Simulation summary

1. Rb2MoO3(SeO3) in Pnma: r2SCAN meta-GGA vibrational contribution to the entropy at 50 K 42 J/(mol K), vibrational contribution to the entropy at 100 K 106 J/(mol K), vibrational contribution to the entropy at 200 K 205 J/(mol K), vibrational contribution to the entropy at 298 K 278 J/(mol K), vibrational contribution to the entropy at 600 K 429 J/(mol K), vibrational contribution to the entropy at 1000 K 550 J/(mol K)
2. Na3PaHf2Se6 in C2/m: r2SCAN meta-GGA E_hull 65 meV per atom, atomisation energy per atom 4.58 eV per atom, electronic density of states at the Fermi level N(E_F) 0.32 per eV per atom, unrenormalized Sommerfeld coefficient γ_0 9.1 mJ/(mol K²), calculated density 6.69 g/cm³, formation energy per atom including spin-orbit coupling -1.453 eV per atom
3. Ni6SnSb in P4/mmm: r2SCAN meta-GGA E_hull 13 meV per atom, atomisation energy per atom 4.33 eV per atom, electronic density of states at the Fermi level N(E_F) 0.45 per eV per atom, unrenormalized Sommerfeld coefficient γ_0 8.40 mJ/(mol K²), calculated density 9.81 g/cm³, formation energy per atom including spin-orbit coupling -0.116 eV per atom
4. Mg3Pt2Ge3 in Cmcm: r2SCAN meta-GGA E_hull 14 meV per atom, atomisation energy per atom 4.07 eV per atom, electronic density of states at the Fermi level N(E_F) 0.29 per eV per atom, unrenormalized Sommerfeld coefficient γ_0 5.52 mJ/(mol K²), calculated density 7.94 g/cm³, formation energy per atom including spin-orbit coupling -0.541 eV per atom
5. CrRu2Be in Fm-3m: PBEsol+DMFT linear specific heat coefficient γ 5.756 mJ/(mol K²)
6. Co2Pt2PdNi in P4mm, (001) biaxial strain, ε = -0.75%: PBEsol+DMFT linear specific heat coefficient γ 104.16 mJ/(mol K²)
7. PdSn with Zn on 1 of 12 Sn sites: r2SCAN meta-GGA relative formation volume -7.71 %, heat of formation (ΔH_form) -0.5597 eV/atom, E_hull (compound itself excluded from the hull) 0.0176 eV/atom
8. ZnRhIn2 in P4/mmm: PBEsol+DMFT linear specific heat coefficient γ 3.636 mJ/(mol K²)
9. Cs2GeS4 in C2/m: r2SCAN+rVV10 heat capacity C_v at 50 K 73.5 J/(mol K), heat capacity C_v at 100 K 113.4 J/(mol K), heat capacity C_v at 200 K 147.7 J/(mol K), heat capacity C_v at 298 K 160.3 J/(mol K), heat capacity C_v at 600 K 170.8 J/(mol K), heat capacity C_v at 1000 K 172.9 J/(mol K)
10. AuZn3 with Sn on 7 of 24 Zn sites: r2SCAN meta-GGA (remark: it fails the test of stability) relative formation volume 3.85 %, heat of formation (ΔH_form) -0.0866 eV/atom, E_hull (compound itself excluded from the hull) 0.078 eV/atom
11. Ti6RhSn2 in P-62m: r2SCAN meta-GGA E_hull 65 meV per atom, atomisation energy per atom 4.86 eV per atom, electronic density of states at the Fermi level N(E_F) 0.84 per eV per atom, unrenormalized Sommerfeld coefficient γ_0 17.73 mJ/(mol K²), calculated density 6.47 g/cm³, formation energy per atom including spin-orbit coupling -0.413 eV per atom
12. Nb2Co2Ni in Immm: r2SCAN meta-GGA E_hull 134 meV per atom, atomisation energy per atom 5.42 eV per atom, electronic density of states at the Fermi level N(E_F) 0.73 per eV per atom, unrenormalized Sommerfeld coefficient γ_0 8.60 mJ/(mol K²), calculated density 8.84 g/cm³
13. Sc2RuCu in P4/mmm: r2SCAN meta-GGA E_hull 24 meV per atom, atomisation energy per atom 5.03 eV per atom, electronic density of states at the Fermi level N(E_F) 0.51 per eV per atom, unrenormalized Sommerfeld coefficient γ_0 4.84 mJ/(mol K²), calculated density 6.39 g/cm³
14. ordered CuTe0.2S0.8 in P-3m1: PET-MAD, harmonic, on a structure that the potential relaxed and DFT didn't edge ratio ν_high/ν_low of the lowest-lying vibrational band gap predicted by an ML potential (1 for a gapless spectrum) 1.16, MLIP zero-point energy E_ZPE 34.2 meV per atom, vibrational entropy at 298 K by a learned potential 66.6 J/(mol K)
15. glassy SiTe (atomic ratio Si:Te = 35:65): r2SCAN+rVV10 (remark: a learned potential made the glass) vibrational contribution to the entropy at 300 K 4.87 k_B per atom, zero-point energy (ZPE) 31.7 meV per atom
16. hcp Hf in P63/mmc: Eliashberg theory (on r2SCAN's linear response, with PBEsol's spin-orbit correction) Sommerfeld constant from r2SCAN with any spin-orbit coupling correction included 2.16 mJ/(mol K²), T_c (anisotropic Eliashberg, r2SCAN, any SOC correction included) 0.2 K, electron-phonon coupling constant 0.39, superconducting T_c within the isotropic approximation to Eliashberg theory 0.2 K, clean-limit λ_L (r2SCAN, SOC-corrected where applicable) 57 nm, coherence length ξ of the defect-free superconductor from r2SCAN, with any correction for spin-orbit interaction 2604 nm; vs experimental value: Sommerfeld coefficient = 2.16 mJ/(mol K²) (hex), electron–phonon coupling constant = 0.34 (empirical, from tunnelling, Tc and specific heat), superconducting temperature = 0.128 K (hcp)
17. La2Si3O9 in P63/m: r2SCAN meta-GGA vibrational contribution to the entropy at 50 K 21 J/(mol K), vibrational contribution to the entropy at 100 K 70 J/(mol K), vibrational contribution to the entropy at 200 K 169 J/(mol K), vibrational contribution to the entropy at 298 K 253 J/(mol K), vibrational contribution to the entropy at 600 K 445 J/(mol K), vibrational contribution to the entropy at 1000 K 609 J/(mol K)
18. amorphous W64Fe18P11N7: r2SCAN meta-GGA (remark: a learned potential made the glass; some cells are partly ordered) vibrational contribution to the entropy at 300 K 3.97 k_B per atom, zero-point energy (ZPE) 36.0 meV per atom
19. CoRuIr3 in C2/m: r2SCAN meta-GGA E_hull 36 meV per atom, atomisation energy per atom 6.48 eV per atom, electronic density of states at the Fermi level N(E_F) 0.87 per eV per atom, unrenormalized Sommerfeld coefficient γ_0 10.30 mJ/(mol K²), calculated density 18.12 g/cm³, formation energy per atom including spin-orbit coupling -0.002 eV per atom
20. DyTl in Pm-3m: r2SCAN meta-GGA (remark: 4f levels left out) E_hull 16 meV per atom, electronic density of states at the Fermi level N(E_F) 0.69 per eV per atom, unrenormalized Sommerfeld coefficient γ_0 3.26 mJ/(mol K²), calculated density 11.42 g/cm³, formation energy per atom including spin-orbit coupling -0.498 eV per atom
21. La3AuGeSe7 in P63: r2SCAN+rVV10 heat capacity C_v at 50 K 125 J/(mol K), heat capacity C_v at 100 K 221 J/(mol K), heat capacity C_v at 200 K 275 J/(mol K), heat capacity C_v at 298 K 288 J/(mol K), heat capacity C_v at 600 K 296 J/(mol K), heat capacity C_v at 1000 K 299 J/(mol K)
22. Nb3Pd in Pm-3n: PET-OMAD-S (machine-learned potential) average linear thermal expansion coefficient at 300 K 7.842 ppm/°C, macroscopic Grüneisen parameter at 300 K 1.764, heat capacity at constant pressure (300 K) 97.32 J/(mol K), S at 298.15 K 147.68 J/(mol K)
23. HfMoZn4 in F-43m: r2SCAN meta-GGA E_hull 0.0 meV per atom, atomisation energy per atom 3.18 eV per atom, electronic density of states at the Fermi level N(E_F) 0.41 per eV per atom, unrenormalized Sommerfeld coefficient γ_0 5.76 mJ/(mol K²), calculated density 10.07 g/cm³, formation energy per atom including spin-orbit coupling -0.205 eV per atom
24. Pr2Tl in Pmmn: r2SCAN meta-GGA heat capacity C_v at 50 K 51.3 J/(mol K), heat capacity C_v at 100 K 67.2 J/(mol K), heat capacity C_v at 200 K 72.9 J/(mol K), heat capacity C_v at 298 K 73.8 J/(mol K), heat capacity C_v at 600 K 74.7 J/(mol K), heat capacity C_v at 1000 K 74.7 J/(mol K)
25. Sr3Ir in Cmcm: r2SCAN+rVV10 E_hull 39 meV per atom, atomisation energy per atom 3.50 eV per atom, electronic density of states at the Fermi level N(E_F) 0.58 per eV per atom, unrenormalized Sommerfeld coefficient γ_0 5.48 mJ/(mol K²), calculated density 5.28 g/cm³, formation energy per atom including spin-orbit coupling -0.112 eV per atom
26. Ni4InGe3 in Im-3m: PBEsol+DMFT linear specific heat coefficient γ 10.040 mJ/(mol K²)
27. orthorhombic CaVO3, (100) facet, 5.3 Å thick: PBEsol+DMFT linear specific heat coefficient γ 6.480 mJ/(mol K²)
28. PdAu3In3Sn3 in P3m1: r2SCAN meta-GGA E_hull 17 meV per atom, atomisation energy per atom 3.40 eV per atom, electronic density of states at the Fermi level N(E_F) 0.34 per eV per atom, unrenormalized Sommerfeld coefficient γ_0 8.1 mJ/(mol K²), calculated density 10.12 g/cm³, formation energy per atom including spin-orbit coupling -0.278 eV per atom
29. rock-salt SrTe in Fm-3m: r2SCAN+rVV10 vibrational contribution to the entropy at 50 K 15.4 J/(mol K), vibrational contribution to the entropy at 100 K 40.0 J/(mol K), vibrational contribution to the entropy at 200 K 71.4 J/(mol K), vibrational contribution to the entropy at 298 K 90.6 J/(mol K), vibrational contribution to the entropy at 600 K 125.2 J/(mol K), vibrational contribution to the entropy at 1000 K 150.6 J/(mol K)
30. LaRuCu in Imma: r2SCAN meta-GGA E_hull 7 meV per atom, atomisation energy per atom 4.89 eV per atom, electronic density of states at the Fermi level N(E_F) 0.70 per eV per atom, unrenormalized Sommerfeld coefficient γ_0 4.95 mJ/(mol K²), calculated density 9.26 g/cm³
31. Ba2Cr2OSe2F2 in I4/mmm: r2SCAN meta-GGA E_hull 52 meV per atom, atomisation energy per atom 4.78 eV per atom, electronic density of states at the Fermi level N(E_F) 0.08 per eV per atom, unrenormalized Sommerfeld coefficient γ_0 1.71 mJ/(mol K²), calculated density 5.63 g/cm³
32. Hf4AgIn3 in I4/mmm: r2SCAN meta-GGA E_hull 44 meV per atom, atomisation energy per atom 4.62 eV per atom, electronic density of states at the Fermi level N(E_F) 0.67 per eV per atom, unrenormalized Sommerfeld coefficient γ_0 12.64 mJ/(mol K²), calculated density 11.64 g/cm³, formation energy per atom including spin-orbit coupling -0.178 eV per atom